First-principles data

At the r2SCAN+U level, hexagonal potassium hexafluoromanganate shows a phonon free energy Fph(50 K) of 50 meV atom⁻¹, a phonon free energy Fph(100 K) of 47 meV atom⁻¹, a phonon free energy Fph(200 K) of 32 meV atom⁻¹, a phonon free energy Fph(298 K) of 8 meV atom⁻¹, a phonon free energy Fph(600 K) of -105 meV atom⁻¹ and a phonon free energy Fph(1000 K) of -312 meV atom⁻¹. According to r²SCAN, Hf₂ON₂ (I4/mmm, No. 139) (at 300 K) has a κph ∥ a of 30 W/m·K, a b-axis lattice thermal conductivity of 30 W/m·K and a κph ∥ c of 19 W/m·K. According to MACE-MPA-0 (machine-learned potential), Pt₂AgTe₃ (P-3m1, No. 164) has a V/N of 25.0 Å³ per atom. At the the study of a defect (r2SCAN+rVV10, along one configuration coordinate) level, selenium-site antimony in C₂N₂Se (Cmce, No. 64) shows a defect luminescence FWHM at room temperature of 0.32 eV and a defect electron-phonon coupling strength (Huang-Rhys S) of 4.0.